crystal & space group & system & method & Sommerfeld parameter γ [mJ/(mol K²)] \\
\hline
LaMnCoP$_{2}$ & I-4m2 & on the lattice of SrMnCoP2 & PBEsol+DMFT & 11.245 \\